DFT results

[PET-OMat-S+D3(BJ) (machine-learned potential)] alpha-Si₃N₄, +6.75% shear strain between [0001] and [11-20]: energy relative to the unstrained structure = 19.33 meV atom⁻¹, shear stress = 8.985 GPa
[rigid-ion Morse (force field)] ordered Mg₀.₂₅Zn₀.₇₅O (space group I-42m), +1% uniaxial strain along [100]: energy relative to the unstrained structure = 0.160 meV atom⁻¹, longitudinal stress in uniaxial tension (+) or compression (−) = 0.445 GPa
[DFT-PBEsol] MgCdSeTe (space group R3m), -1% biaxial strain in the (10-10) plane: energy relative to the unstrained structure = 1.262 meV atom⁻¹, mean in-plane stress (negative in compression) = -0.613 GPa
[HSE12s] CdLa₃O (space group Pm-3m), +2% uniaxial strain along [110]: energy relative to the unstrained structure = 3.177 meV atom⁻¹, longitudinal stress in uniaxial tension (+) or compression (−) = 1.880 GPa
[HISS] MnGaGe (space group P4/nmm), -3.6% biaxial strain in the (100) plane, other dimensions held (remark: doubtful): energy relative to the unstrained structure = 23.80 meV atom⁻¹, mean in-plane stress (negative in compression) = -6.616 GPa
[MS-PBEl] YScIn₂N₄ (space group P4/mmm), +1.2% biaxial strain in the (001) plane: energy relative to the unstrained structure = 2.710 meV atom⁻¹, mean in-plane stress (negative in compression) = 3.363 GPa
[MACE-MPA-0 (machine-learned potential)] Ru₂PtNi (space group Cmmm), +2.4% biaxial strain in the (100) plane, other dimensions held: energy relative to the unstrained structure = 29.34 meV atom⁻¹, mean in-plane stress (negative in compression) = 13.22 GPa
[MACE-MPA-0 (machine-learned potential)] Fe₇Ni (space group Pmmm), -0.75% biaxial strain in the (001) plane: energy relative to the unstrained structure = 1.564 meV atom⁻¹, mean in-plane stress (negative in compression) = -2.845 GPa
[PET-MAD-S 1.6 (machine-learned potential)] ordered Sn₀.₁₂₅Si₀.₈₇₅ (space group P3m1), +2.4% biaxial strain in the (0001) plane: energy relative to the unstrained structure = 13.60 meV atom⁻¹, mean in-plane stress (negative in compression) = 4.024 GPa
[PET-OMat-S (machine-learned potential)] Pt₃Ni₂CuAl₆ (space group Cmmm), -2.25% biaxial strain in the (001) plane: energy relative to the unstrained structure = 2.645 meV atom⁻¹, mean in-plane stress (negative in compression) = -1.402 GPa
[PET-OMat-S (machine-learned potential)] Fe₅BGe₂ (space group I4/mcm), +1% biaxial strain in the (100) plane: energy relative to the unstrained structure = 1.493 meV atom⁻¹, mean in-plane stress (negative in compression) = 2.082 GPa
[DFT-r2SCAN] TiSi₂O₆ (space group C2), +3.6% shear strain between [001] and [010]: energy relative to the unstrained structure = 1.323 meV atom⁻¹, shear stress = 0.841 GPa
[DFT-PBEsol] ordered AlAs₀.₄Sb₀.₆ (space group R-3m), -3% biaxial strain in the (11-20) plane (remark: doubtful): energy relative to the unstrained structure = 13.63 meV atom⁻¹
[DFT-r2SCAN] AlB₄N₃P₂ (space group R3m), -3% biaxial strain in the (0001) plane: energy relative to the unstrained structure = 30.44 meV atom⁻¹, mean in-plane stress (negative in compression) = -18.20 GPa
[PET-OMAD-S (machine-learned potential)] GeSi2 (space group I-4m2), +1.2% uniaxial strain along [001]: energy relative to the unstrained structure = 0.851 meV atom⁻¹, longitudinal stress in uniaxial tension (+) or compression (−) = 1.111 GPa
[DFT (LDA)] ZnCd₂Se₃ (space group P3m1), -3% uniaxial strain along [0001], other dimensions held: energy relative to the unstrained structure = 7.566 meV atom⁻¹, longitudinal stress in uniaxial tension (+) or compression (−) = -3.192 GPa